Calculations on Zr2InCBi (#164) with r2SCAN+rVV10 yield a magnetic moment of 0.00 μB/formula unit.
With r2SCAN, we obtain for CsCl-type CoFe a total spin moment of 4.74 μB/formula unit.
With r2SCAN, we obtain for SrRh2O4 (#62) a magnetic moment per formula unit of 0.00 μB.
Calculations on Bi2(TeO3)3 (P21/c) with HSEsol yield a net moment of 0.00 μB/formula unit.